When InIrSr4 in C2/c is calculated with DFT (r2SCAN), the electronic density of states at the Fermi level N(EF) is 0.41 per eV per atom.